Computed values

HSE06+D3 run on W2O3I4 in C2/m finished: unit cell volume = 468.5 Å³, number of atoms in the cell = 18
rev-vdW-DF2 run on K₂CaPb(CO₃)₂F₂ in Pmm2, no. 25 finished: unit cell volume (14 atoms) = 215.9 Å³
DFT-HSE06 run on RbTlGe₂Cl₆ in R3, no. 146 finished: unit cell volume (hexagonal axes, Z = 3) = 1047 Å³
DFT-PBE run on Pd in Fm-3m finished: conventional cell volume (4 atoms) = 61.50 Å³
PW91 run on InTe in Pnnm (remark: doubtful: it relaxed to a cell whose proportions differ from the given one's by over 8%) finished: unit-cell volume = 268.5 Å³, number of formula units Z = 4
DFT-HSE06 run on Rh₄NiSi₂ in R-3m, no. 166 finished: conventional cell volume (hexagonal axes) = 274.7 Å³, number of atoms in the cell = 21
GFN1-xTB (tight binding) run on fcc platinum finished: volume of the conventional unit cell = 69.14 Å³, number of atoms in the cell = 4, volume per atom = 17.29 Å³
PET-MAD-S 1.6 (machine-learned potential) run on K₂HgSiSe₄ in I-4, no. 82 finished: cell volume V = 481.6 Å³, number of formula units Z = 2, volume per atom = 30.10 Å³
DFT-r2SCAN run on perovskite potassium nickel trifluoride in Pm-3m, no. 221 finished: cell volume (Z = 1) = 63.70 Å³
DFT-HSE06 run on Nb3Cu in P4/nmm finished: volume of the conventional unit cell = 132.2 Å³, number of atoms in the cell = 8
r2SCAN+rVV10 run on CuCr₂Se₃Cl in R-3m, no. 166 finished: unit cell volume (hexagonal axes) = 847.1 Å³, number of atoms in the cell = 42
DFT-r2SCAN run on BaCu₂Se₂ in I4/mmm, no. 139 finished: unit-cell volume = 217.2 Å³, number of atoms in the cell = 10
DFT-PBEsol run on TiNbMn₂ in P4/mmm, no. 123 finished: volume of the unit cell (Z = 1) = 53.20 Å³
EAM (force field) run on Pt₂AgCu₅ in P4/mmm, no. 123 finished: unit cell volume (8 atoms) = 102.0 Å³
DFT-r2SCAN run on BeAuVO₄ in I-4, no. 82 finished: unit-cell volume = 181.1 Å³, number of formula units Z = 2
r2SCAN+U run on K₂Cu₂IrO₆ in R-3m, no. 166 finished: conventional cell volume (hexagonal axes, Z = 3) = 469.6 Å³